DFT results

| compound | symmetry | functional | result |
|---|---|---|---|
| Ca5AsP7 | Cm | PBEsol | volume of the unit cell (26 atoms) 573.9 Å³ |
| AlBO3 | #15 | r²SCAN | cell volume (40 atoms) 299.6 Å³ |
| Zn5SeTe4 | I-4m2 | HSE06 | conventional cell volume 555.7 Å³; number of formula units Z 2 |
| CsRbGeBr4 | I4mm | HSE06 | unit cell volume (Z = 2) 540.7 Å³ |
| BaPAs | P21/m | rev-vdW-DF2 | conventional cell volume (Z = 2) 168.3 Å³; volume per atom 28.06 Å³ |
| HfO2 | #205 | vdW-DF3-opt2 | unit cell volume (Z = 4) 137.0 Å³ |
| In2Au2Sr | #62 | PBEsol | volume of the unit cell (20 atoms) 483.6 Å³ |
| NaTeF5 | #62 | r²SCAN+rVV10 | unit cell volume (28 atoms) 410.8 Å³ |